Computed values

crystal & space group & system & theory & remark & computed band gap [eV] \\
\hline
ThPt3Si & I4mm & - & r2SCAN meta-GGA & - & 0.0 \\
monoclinic calcium metavanadate & C2/m, monoclinic & - & PBE0 & it relaxed far from the starting structure & 5.4 \\
monoclinic CaPb$_2$O$_2$Cl$_2$ & C2/m, monoclinic & two-dimensional (2D) nanosheet, 1 ML & r²SCAN+rVV10 & - & 3.6 \\
tetragonal LaCeMo$_2$O$_8$ & I$\bar{4}$, tetragonal & - & r²SCAN+U & - & 0.8 \\
orthorhombic Al$_3$NPAs & Imm2, orthorhombic & at a pressure of 10 GPa & SCAN & - & 1.0 \\
tetragonal Ca$_2$PtAu$_3$Al$_4$ & P$\bar{4}$m2, tetragonal & - & r2SCAN meta-GGA & - & 0.0 \\
Rb2KErCl6 & P21/c & - & HSE06 hybrid DFT & 4f levels left out & 6.9 \\
KPd2(PO4)3 & R-3 & - & HSE06 hybrid DFT & - & 2.9 \\
monoclinic BiSb$_3$S$_4$Te$_2$ & Cm, monoclinic & uniaxially strained by +2% along [010], zero transverse strain & HSE06+D3(BJ) & - & 0.9 \\
tetragonal Ba$_2$SrCu$_3$O$_6$ & P4/mmm, tetragonal & - & HSE06 hybrid DFT & - & 0.0 \\
RhBiS & P213 & - & HSE06 hybrid DFT & - & 1.0 \\
RaRuCl6 & C2/c & - & HSE06 hybrid DFT & - & 1.9 \\
Fe3Co2Ir3 & Pmmm & - & r2SCAN meta-GGA & - & 0.0 \\
tetragonal MnTaNbO$_6$ & P4$_2$nm, tetragonal & - & HSE06 hybrid DFT & - & 2.8 \\
pyrite-type nickel diselenide & - & - & r²SCAN-L & - & 0.0 \\
CdIn2I2Br2 & C2/m & - & HSE06 hybrid DFT & - & 2.3 \\